Computed values

With GGA-PBEsol, we obtain for Cs3BO3 [No. 176] a cell volume V (14 atoms) of 403.6 Å³.
With r2SCAN+U+rVV10, we obtain for K2CrCl4 [P4/mmm] a cell volume V (Z = 1) of 202.0 Å³ and a volume per atom of 28.85 Å³.
Calculations on Ca4Mg2Co3Rh [C2] with r2SCAN meta-GGA yield a cell volume V (Z = 2) of 427.0 Å³ and a volume per atom of 21.35 Å³.
Calculations on Zr2MnRh [P4/mmm] with MACE-MPA-0 (machine-learned potential) yield a cell volume V of 67.77 Å³, a number of formula units Z of 1 and a volume per atom of 16.94 Å³.
Calculations on Na4Li2PSb [No. 38] with GGA-PBEsol yield a cell volume V of 377.6 Å³ and a number of formula units Z of 2.
Calculations on Sr3CaS4 [P4/mmm] with r2SCAN+rVV10 yield a cell volume V (8 atoms) of 209.6 Å³.
With r2SCAN meta-GGA, we obtain for Pt [No. 204] a cell volume V (26 atoms) of 410.3 Å³ and a volume per atom of 15.78 Å³.
With Stillinger-Weber (force field), we obtain for Hg5S3Te2 [No. 160] a cell volume V (hexagonal axes) of 844.3 Å³ and a number of formula units Z of 3.
Calculations on Hg4CdSe5 [I-4m2] with r2SCAN+rVV10 yield a cell volume V of 577.6 Å³ and a number of atoms in the cell of 20.
Calculations on Ti4WRu3 [P4/mmm] with r2SCAN meta-GGA yield a cell volume V (Z = 1) of 118.3 Å³.
With WC, we obtain for CaTaNO2 [No. 99] a cell volume V (Z = 1) of 65.40 Å³.
Calculations on cesium thulium zinc telluride (CsTmZnTe3) [No. 63] with r2SCAN+rVV10 yield a cell volume V of 837.4 Å³ and a number of atoms in the cell of 24.
With SevenNet-0+D3(BJ) (machine-learned potential), we obtain for K2ClBr [No. 166] a cell volume V (hexagonal axes) of 394.2 Å³ and a number of formula units Z of 3.
Calculations on Hf2GeSb3 [P-4m2] with r2SCAN meta-GGA yield a cell volume V of 133.7 Å³, a number of atoms in the cell of 6 and a volume per atom of 22.29 Å³.
Calculations on bismuth telluride (BiTe3) [No. 63] with r2SCAN+D4 yield a cell volume V of 503.5 Å³ and a number of atoms in the cell of 16.
With GGA-PBEsol, we obtain for TiNbNO3 [No. 4] a cell volume V of 121.4 Å³, a number of atoms in the cell of 12 and a volume per atom of 10.11 Å³.
With optB88-vdW, we obtain for BeMg3S2Te2 [No. 160] a cell volume V (hexagonal axes) of 609.2 Å³ and a number of formula units Z of 3.
With PBE+D3(BJ), we obtain for InSn intermetallic [No. 194] a cell volume V of 116.6 Å³ and a number of atoms in the cell of 4.
With r2SCAN meta-GGA, we obtain for titanium boride (TiB) [No. 166] a cell volume V (hexagonal axes) of 132.7 Å³ and a number of atoms in the cell of 12.
Calculations on Na2Fe2OSe2 [I4/mmm] with GGA-PBEsol yield a cell volume V of 235.4 Å³ and a number of formula units Z of 2.
With r2SCAN+rVV10, we obtain for Ti4SSe7 [No. 156] a cell volume V of 261.3 Å³ and a number of formula units Z of 1.
Calculations on Ga2SeS [No. 11] with rev-vdW-DF2 yield a cell volume V (8 atoms) of 187.8 Å³ and a volume per atom of 23.48 Å³.
Calculations on Ag2CuAl intermetallic [No. 119] with EAM (force field) yield a cell volume V of 126.5 Å³ and a number of formula units Z of 2.
With r2SCAN meta-GGA, we obtain for GdLuCu2O2S2 [P4mm] a cell volume V (8 atoms) of 120.1 Å³ and a volume per atom of 15.01 Å³.